DFT results

In5Sb (Amm2, #38) by r2SCAN -> intraband plasma frequency 6.32 eV, rms band velocity at the Fermi level 10.6 ×10⁵ m/s, figure of merit ρ_0λ 13.7 ×10⁻¹⁶ Ω m², minimum unscreened plasma frequency 5.28 eV, ħω_p (max) 7.27 eV, electrical resistivity times electron mean free path (ρ·λ) for transport along the best axis 10.9 ×10⁻¹⁶ Ω m²
Au4SiBi (Cmcm) by r2SCAN -> intraband plasma frequency 4.34 eV, rms band velocity at the Fermi level 6.95 ×10⁵ m/s, figure of merit ρ_0λ 19.8 ×10⁻¹⁶ Ω m², minimum unscreened plasma frequency 3.73 eV, ħω_p (max) 5.19 eV, electrical resistivity times electron mean free path (ρ·λ) for transport along the best axis 15.0 ×10⁻¹⁶ Ω m²
AgGa4PdSc2 (Amm2, #38) by r2SCAN -> intraband plasma frequency 3.33 eV, rms band velocity at the Fermi level 5.14 ×10⁵ m/s, figure of merit ρ_0λ 25.7 ×10⁻¹⁶ Ω m², minimum unscreened plasma frequency 2.39 eV, ħω_p (max) 3.72 eV, electrical resistivity times electron mean free path (ρ·λ) for transport along the best axis 19.8 ×10⁻¹⁶ Ω m²
La2PdSn2 (C2/m, #12) by r2SCAN -> intraband plasma frequency 1.95 eV, rms band velocity at the Fermi level 2.62 ×10⁵ m/s, figure of merit ρ_0λ 37.5 ×10⁻¹⁶ Ω m², minimum unscreened plasma frequency 1.68 eV, ħω_p (max) 2.31 eV, electrical resistivity times electron mean free path (ρ·λ) for transport along the best axis 27.5 ×10⁻¹⁶ Ω m²
BaScIn (P4/nmm) by r2SCAN -> intraband plasma frequency 0.37 eV, rms band velocity at the Fermi level 2.56 ×10⁵ m/s, minimum unscreened plasma frequency 0.23 eV, ħω_p (max) 0.42 eV, electrical resistivity times electron mean free path (ρ·λ) for transport along the best axis 958 ×10⁻¹⁶ Ω m²
Sr3Pd2Ga9 (Immm) by r2SCAN -> intraband plasma frequency 3.34 eV, rms band velocity at the Fermi level 4.84 ×10⁵ m/s, figure of merit ρ_0λ 23.2 ×10⁻¹⁶ Ω m², minimum unscreened plasma frequency 2.83 eV, ħω_p (max) 3.85 eV, electrical resistivity times electron mean free path (ρ·λ) for transport along the best axis 19.5 ×10⁻¹⁶ Ω m²
NiRhZn3 (Cmcm) by r2SCAN -> intraband plasma frequency 4.53 eV, rms band velocity at the Fermi level 5.77 ×10⁵ m/s, figure of merit ρ_0λ 16.4 ×10⁻¹⁶ Ω m², minimum unscreened plasma frequency 4.30 eV, ħω_p (max) 4.83 eV, electrical resistivity times electron mean free path (ρ·λ) for transport along the best axis 14.0 ×10⁻¹⁶ Ω m²
NiP2Sr (Cmcm, #63) by r2SCAN -> intraband plasma frequency 3.86 eV, rms band velocity at the Fermi level 5.37 ×10⁵ m/s, figure of merit ρ_0λ 19.8 ×10⁻¹⁶ Ω m², minimum unscreened plasma frequency 2.28 eV, ħω_p (max) 4.98 eV, electrical resistivity times electron mean free path (ρ·λ) for transport along the best axis 13.9 ×10⁻¹⁶ Ω m²
Te (Pm-3m) by r2SCAN+rVV10 -> intraband plasma frequency 10.80 eV, rms band velocity at the Fermi level 16.1 ×10⁵ m/s, figure of merit ρ_0λ 6.86 ×10⁻¹⁶ Ω m²
Al3RuSc4 (P4/mmm, #123) by r2SCAN -> intraband plasma frequency 3.05 eV, rms band velocity at the Fermi level 4.39 ×10⁵ m/s, figure of merit ρ_0λ 26.8 ×10⁻¹⁶ Ω m², minimum unscreened plasma frequency 2.90 eV, ħω_p (max) 3.12 eV, electrical resistivity times electron mean free path (ρ·λ) for transport along the best axis 26.1 ×10⁻¹⁶ Ω m²
Ga3La2 (Cmce, #64) by r2SCAN -> intraband plasma frequency 3.23 eV, rms band velocity at the Fermi level 4.17 ×10⁵ m/s, figure of merit ρ_0λ 21.0 ×10⁻¹⁶ Ω m², minimum unscreened plasma frequency 1.82 eV, ħω_p (max) 4.26 eV, electrical resistivity times electron mean free path (ρ·λ) for transport along the best axis 13.3 ×10⁻¹⁶ Ω m²
Li2Cd5O5 (C2/m) by r2SCAN -> intraband plasma frequency 1.50 eV, rms band velocity at the Fermi level 5.47 ×10⁵ m/s, figure of merit ρ_0λ 123 ×10⁻¹⁶ Ω m², minimum unscreened plasma frequency 1.05 eV, ħω_p (max) 1.92 eV, electrical resistivity times electron mean free path (ρ·λ) for transport along the best axis 81.7 ×10⁻¹⁶ Ω m²
AsGaRh2 (P21/c, #14) by r2SCAN -> intraband plasma frequency 3.90 eV, rms band velocity at the Fermi level 4.73 ×10⁵ m/s, figure of merit ρ_0λ 16.2 ×10⁻¹⁶ Ω m², minimum unscreened plasma frequency 2.48 eV, ħω_p (max) 5.30 eV, electrical resistivity times electron mean free path (ρ·λ) for transport along the best axis 9.31 ×10⁻¹⁶ Ω m²
IrRu2V5 (I4/mmm, #139) by r2SCAN -> intraband plasma frequency 4.48 eV, rms band velocity at the Fermi level 3.39 ×10⁵ m/s, figure of merit ρ_0λ 9.24 ×10⁻¹⁶ Ω m², minimum unscreened plasma frequency 4.05 eV, ħω_p (max) 4.68 eV, electrical resistivity times electron mean free path (ρ·λ) for transport along the best axis 8.34 ×10⁻¹⁶ Ω m²
Sr2Pt2Ge (Fdd2) by r2SCAN -> intraband plasma frequency 2.30 eV, rms band velocity at the Fermi level 3.74 ×10⁵ m/s, figure of merit ρ_0λ 39.0 ×10⁻¹⁶ Ω m², minimum unscreened plasma frequency 1.39 eV, ħω_p (max) 2.91 eV, electrical resistivity times electron mean free path (ρ·λ) for transport along the best axis 27.4 ×10⁻¹⁶ Ω m²
Co8Fe4GaSi3 (R-3m, #166) by r2SCAN -> intraband plasma frequency 5.66 eV, rms band velocity at the Fermi level 9.48 ×10⁵ m/s, figure of merit ρ_0λ 14.8 ×10⁻¹⁶ Ω m², minimum unscreened plasma frequency 5.16 eV, ħω_p (max) 5.90 eV, electrical resistivity times electron mean free path (ρ·λ) for transport along the best axis 13.4 ×10⁻¹⁶ Ω m²